Calculated properties

We ran r2SCAN+U on calcite-type CoCO3 and found that its energy to give off O2 is 5.08 eV per molecule and its mass that the first step gives off as O2 is 40.4 %.